compound & space group & theory & result \\
\hline
ordered CdSe0.75Te0.25 & Cm & BEEF-vdW & cell volume 515.3 Å³; number of atoms in the cell 16 \\
AgCuHgS4Sn & I-4 & B3PW91 & conventional cell volume 371.2 Å³; number of formula units Z 2 \\
Sb2WZr6 & P-62m & PET-OMat-S (machine-learned potential) & cell volume (9 atoms) 200.2 Å³ \\
HNpO & R-3m & DFT-r2SCAN & unit cell volume (hexagonal axes, Z = 6) 252.0 Å³ \\
BaO9Sr2Ti3 & P-3m1 & DFT (LDA) & unit cell volume (Z = 1) 176.3 Å³; volume per atom 11.76 Å³ \\
Ag2S & Cmcm & DFT-PBE & cell volume V 271.6 Å³; number of atoms in the cell 12 \\
AsInS3 & Cmc2_1 & HSE06+D3(BJ) & cell volume V (20 atoms) 414.4 Å³; volume per atom 20.72 Å³ \\
BaHf2O6Sr & Imm2 & DFT (LDA) & cell volume V 270.7 Å³; number of formula units Z 2 \\
In2Se4Zn & Fd-3m & DFT-r2SCAN & cell volume (Z = 8) 1394 Å³ \\
Ga2Sn3Sr & C2/m & DFT-r2SCAN & unit-cell volume (Z = 4) 688.3 Å³ \\
Fe2HfRh3Sn3Ti2 & Imm2 & DFT-r2SCAN & unit cell volume (22 atoms) 365.6 Å³; volume per atom 16.62 Å³ \\
InPd4Sc2Y & R-3m & r2SCAN+D3(BJ) & cell volume (hexagonal axes, 24 atoms) 437.1 Å³ \\